Calculated properties

barium pyroarsenate (space group No. 74) by SevenNet-l3i5 (machine-learned potential) => conventional cell volume 601.7 Å³, number of atoms in the cell 44, volume per atom 13.67 Å³
Ni₇Ti (space group No. 187) by LDA => conventional cell volume (8 atoms) 83.91 Å³, volume per atom 10.49 Å³
ZrHf₂S₂Se₄ (space group No. 12) by rev-vdW-DF2 => conventional cell volume (Z = 2) 437.8 Å³
FeEr₂B₂ (space group No. 136) by GGA-PBE => conventional cell volume 316.0 Å³, number of formula units Z 4